DFT results

Compound; Space group; Theory; Result
Rb2AgPbF6; Fm-3m, #225; DFT (r2SCAN); "Rb 4p electron count per atom (filled states) 6.0; band center ε_4p − EF of occupied Rb states -10.37 eV; Ag 4d electron count per atom (filled states) 9.6; band center ε_4d − EF of occupied Ag states -2.17 eV; Pb 6s electron count per atom (filled states) 1.6; band center ε_6s − EF of occupied Pb states -5.96 eV"
Mo3SnN; Pm-3m, #221; DFT (r2SCAN); "N 2p electron count per atom (filled states) 4.0; band center ε_2p − EF of occupied N states -6.69 eV"
AcP5; P21/m, #11; DFT (r2SCAN); "Ac 6d electron count per atom (filled states) 1.9; centroid of the occupied Ac 6d PDOS (E_VBM = 0) -3.72 eV; Ac 5f electron count per atom (filled states) 0.4; centroid of the occupied Ac 5f PDOS (E_VBM = 0) -3.24 eV; P 3p electron count per atom (filled states) 3.5; centroid of the occupied P 3p PDOS (E_VBM = 0) -4.12 eV"
C16H16BrNO3; P-1, #2; r2SCAN+rVV10; "N 2p electron count per atom (filled states) 3.6; centroid of the occupied N 2p PDOS (E_VBM = 0) -3.64 eV; Br 4p electron count per atom (filled states) 5.0; centroid of the occupied Br 4p PDOS (E_VBM = 0) -2.77 eV"
Sr2Pd15Bi2; R-3m, #166; DFT (r2SCAN); "Pd 4d electron count per atom (filled states) 9.4; band center ε_4d − EF of occupied Pd states -2.36 eV; Bi 6s electron count per atom (filled states) 1.8; band center ε_6s − EF of occupied Bi states -10.81 eV; Bi 6p electron count per atom (filled states) 2.9; band center ε_6p − EF of occupied Bi states -4.19 eV"
Nd(SO4)(OH); P21/c, #14; DFT (r2SCAN); "O 2p electron count per atom (filled states) 4.9; centroid of the occupied O 2p PDOS (E_VBM = 0) -2.55 eV"
Pt9CuSb2; P4/mmm, #123; DFT (r2SCAN); "Sb 5p electron count per atom (filled states) 3.0; band center ε_5p − EF of occupied Sb states -5.92 eV"
ScHfNiIr; F-43m; DFT (r2SCAN); "Ir 5d electron count per atom (filled states) 8.0; band center ε_5d − EF of occupied Ir states -3.62 eV"
Ba3NiRuSbO9; P-3m1, #164; r2SCAN+U; "Ba 5p electron count per atom (filled states) 5.9; centroid of the occupied Ba 5p PDOS (E_VBM = 0) -11.21 eV; Ni 3d electron count per atom (filled states) 8.1; centroid of the occupied Ni 3d PDOS (E_VBM = 0) -3.29 eV; Ru 4d electron count per atom (filled states) 5.7; centroid of the occupied Ru 4d PDOS (E_VBM = 0) -4.16 eV"
RhPd14Sb; Amm2, #38; DFT (r2SCAN); "Rh 4d electron count per atom (filled states) 8.3; band center ε_4d − EF of occupied Rh states -2.40 eV; Pd 4d electron count per atom (filled states) 9.3; band center ε_4d − EF of occupied Pd states -2.57 eV; Sb 5s electron count per atom (filled states) 1.5; band center ε_5s − EF of occupied Sb states -10.37 eV"
FePd8Ga2; C2/m, #12; DFT (r2SCAN); "Fe 3d electron count per atom (filled states) 6.3; band center ε_3d − EF of occupied Fe states -3.93 eV; Pd 4d electron count per atom (filled states) 9.3; band center ε_4d − EF of occupied Pd states -2.86 eV; Ga 4s electron count per atom (filled states) 1.1; band center ε_4s − EF of occupied Ga states -7.17 eV"
BaAuZn2Sn; I4mm, #107; DFT (r2SCAN); "Ba 5p electron count per atom (filled states) 6.0; band center ε_5p − EF of occupied Ba states -13.62 eV; Au 5d electron count per atom (filled states) 9.8; band center ε_5d − EF of occupied Au states -4.67 eV; Zn 3d electron count per atom (filled states) 10; band center ε_3d − EF of occupied Zn states -7.40 eV"